First-principles data

According to r²SCAN+rVV10, Fm-3m BaS(100) on a R-3m TlErS2(0001) substrate has an interfacial work of separation of 0.21 J/m², a shortest nearest-neighbour distance across the interface of 3.36 angstrom and an interface dipole Δ of -0.26 eV.
At the r²SCAN+rVV10 level, P-1 In4Sn3O12(001) on a Pnma BaBr2(001) substrate shows an interfacial work of separation of 0.82 J/m², a shortest nearest-neighbour distance across the interface of 2.59 angstrom and an interface dipole Δ of 0.90 eV.
According to r²SCAN+rVV10, Fddd TiGe2(010) on a R-3c Ga2O3(0001) substrate (remark: this method failed a lab check: work of separation) has an interfacial work of separation of 1.11 J/m².
At the r²SCAN+rVV10 level, C2/m PaOBr3(10-1) on a Pnma Nd2S3(100) substrate shows an interfacial work of separation of 0.344 J/m², a shortest nearest-neighbour distance across the interface of 2.75 angstrom and an interface dipole Δ of 0.176 eV.